{"compound": "TiAl3-type Pd3In", "space_group": "I4/mmm", "method": "r²SCAN", "work of adhesion to sapphire(0001) by r2SCAN [J/m²]": 0.83}
{"compound": "tetragonal ZrNiPdAl₅", "space_group": "I4mm, No. 107", "method": "r²SCAN", "interband ε2 (3 eV)": 17, "interband ε2 (5 eV)": 11}
{"compound": "orthorhombic Cd₂Hg₃S₂Te₃", "space_group": "Imm2, No. 44", "system": "at 6 gigapascals", "method": "GAM", "volume [Å³/atom]": 25.4}
{"compound": "monoclinic HfO₂", "space_group": "P2₁/c, No. 14", "system": "calcium–tungsten complex (Ca_Hf–W_Hf)", "method": "HSE", "transition level above valence band (0/-1) [eV]": 3.32, "transition level below conduction band (0/-1) [eV]": 2.36, "transition level above valence band (-1/-2) [eV]": 3.98, "transition level below conduction band (-1/-2) [eV]": 1.71, "transition level above valence band (-2/-3) [eV]": 5.39, "transition level below conduction band (-2/-3) [eV]": 0.30}
{"compound": "orthorhombic Sc₂PtS", "space_group": "Cmcm, No. 63", "method": "r²SCAN", "shear modulus [GPa]": 50.9, "Young's modulus [GPa]": 133, "Poisson ratio": 0.31, "density [g/cm³]": 7.13, "hydrostatic bulk modulus [GPa]": 114, "universal anisotropy index": 1.0}
{"compound": "Sc2Ti2BiSb", "space_group": "I4mm", "method": "r²SCAN", "energy of formation [eV/atom]": -0.66}
{"compound": "tetragonal TaW₇", "space_group": "P4/mmm, No. 123", "method": "HSE", "remark": "doubtful", "density of states within about 0.2 eV of the Fermi level [states/eV per atom]": 0.279}
{"compound": "cubic V₂MoIn (331) surface", "space_group": "Fm3̄m, No. 225", "method": "r²SCAN", "work function [eV]": 4.24}
{"compound": "triclinic Rb₄BeNb₂Te₈", "space_group": "P1̄, No. 2", "method": "r²SCAN+rVV10", "net moment [μB/atom]": 0.00}
{"compound": "cubic Ca₃PCl₃", "method": "r²SCAN+rVV10", "bulk over shear modulus": 1.47, "longitudinal sound speed [km/s]": 6.06, "transverse sound speed [km/s]": 3.62, "mean sound speed [km/s]": 4.00, "Debye temperature [K]": 403, "minimum lattice thermal conductivity [W/(m K)]": 0.85}
{"compound": "CuPt-ordered InGaAs2", "space_group": "R3m", "method": "r²SCAN+rVV10", "energy above hull [meV/atom]": 34, "cohesive energy [eV/atom]": 3.32, "density [g/cm³]": 5.49}
{"compound": "monoclinic HfNb₂S₉", "space_group": "P2₁/m, No. 11", "method": "vdW-DF-cx", "net moment [μB/atom]": 0.00}
{"compound": "orthorhombic Yb₂S₃", "space_group": "Pnma, No. 62", "method": "HSE", "sizes of the largest moments within atomic spheres (Yb) [μB]": 0.97}
{"compound": "triclinic Sc(NH₃)Cl₃", "space_group": "P1̄, No. 2", "method": "r²SCAN+rVV10", "bulk over shear modulus": 2.48, "longitudinal sound speed [km/s]": 3.48, "transverse sound speed [km/s]": 1.78, "mean sound speed [km/s]": 2.00, "Debye temperature [K]": 233, "minimum lattice thermal conductivity [W/(m K)]": 0.60}
{"compound": "monoclinic Fr₂OsO₂F₄", "space_group": "C2/m, No. 12", "method": "r²SCAN", "mean electron mass [m_e]": 6.00}
{"compound": "RbH2PO2", "space_group": "Pnma", "system": "self-trapped electron", "method": "r²SCAN", "trapping energy [eV]": 1.22, "level below conduction band [eV]": 3.89, "distortion energy [eV]": 2.67, "hopping barrier [eV]": 0.73}